Ge3C (Imm2) by GFN1-xTB (tight binding) → empirically estimated Vickers hardness 7.558 GPa, polycrystalline longitudinal sound velocity 5.606 km s⁻¹, shear sound speed (polycrystalline) 3.089 km s⁻¹, θD from the mean sound velocity 389.7 K
ordered Sn0.5Si2.5N4 (F-43m) by SevenNet-0+D3(BJ) (machine-learned potential) → empirically estimated Vickers hardness 21.94 GPa, polycrystalline longitudinal sound velocity 10.26 km s⁻¹, shear sound speed (polycrystalline) 5.525 km s⁻¹, θD from the mean sound velocity 874.8 K